Simulation summary

Q: What does r²SCAN+D3 give for Fe2B2O5 (iron(II) pyroborate) (space group P-1) (remark: D3 may have made this false)?
A: The formation energy from the elements is -2.02 eV/atom.

Q: What does r2SCAN meta-GGA give for Ba3ZnIn4 (space group Pmmn)?
A: The formation energy from the elements is -0.53 eV/atom.

Task: estimate the SevenNet-0 (machine-learned potential) result for Pb2MgSi2O7 (space group P-421m).
Answer: formation energy from the elements -2.32 eV/atom

Q: What does r2SCAN meta-GGA give for TiNi12Si3 (space group P4/mmm)?
A: The formation energy from the elements is -0.44 eV/atom.

Q: What does r2SCAN meta-GGA give for PdCu5 (space group Amm2)?
A: The formation energy from the elements is -0.03 eV/atom.

Task: estimate the DFT (PBEsol) result for Rb2K2BeP2 (space group R-3m).
Answer: formation energy from the elements -0.35 eV/atom

Task: estimate the r2SCAN meta-GGA result for Mg2Ag4ZnGa2 (space group C2/m).
Answer: formation energy from the elements -0.08 eV/atom

Q: What does r2SCAN meta-GGA give for GaAlN2 (space group P3m1)?
A: The formation energy from the elements is -1.13 eV/atom.

Q: What does r2SCAN meta-GGA give for NiAlSi2P4 (space group I-42m)?
A: The formation energy from the elements is -0.37 eV/atom.

Task: estimate the r2SCAN meta-GGA result for Gd3AlC (space group Pm-3m).
Answer: formation energy from the elements -0.39 eV/atom

Task: estimate the HSE06 hybrid DFT result for Rb2CaF4 (space group I4/mmm).
Answer: formation energy from the elements -3.34 eV/atom

Q: What does DFT (PBEsol) give for VFeCoSn (space group F-43m)?
A: The formation energy from the elements is -0.10 eV/atom.